Calculated properties

1. BaCrP2O8 [P-3]: r²SCAN+U electron density of states mass 1.6 m_e, effective density of conduction states at 300 K 5.1e+19 per cm³, distance to the next conduction band of its spin 3.02 eV, distance to the conduction bottom of the other spin 1.97 eV, hole mass 5.2 m_e, hole density of states mass 7.7 m_e
2. tetraphosphorus hexasulfide [P21/m]: r²SCAN+rVV10 electron density of states mass 1.7 m_e, effective density of conduction states at 300 K 5.4e+19 per cm³, distance to the next conduction band 0.23 eV, hole mass 1.7 m_e, hole density of states mass 2.9 m_e, effective density of valence states at 300 K 1.2e+20 per cm³
3. Ta2AcTlO7 [P4/mmm]: DFT (r2SCAN) electron density of states mass 1.5 m_e, effective density of conduction states at 300 K 4.6e+19 per cm³, distance to the next conduction band 0.03 eV, hole mass 2.0 m_e, hole density of states mass 6.0 m_e, effective density of valence states at 300 K 3.7e+20 per cm³
4. Mn2LiNa3O6 [C2/m]: r²SCAN+U electron density of states mass 2.2 m_e, effective density of conduction states at 300 K 7.9e+19 per cm³, distance to the next conduction band of its spin 0.20 eV, distance to the conduction bottom of the other spin 0.93 eV, hole mass 8.8 m_e, hole density of states mass 8.1 m_e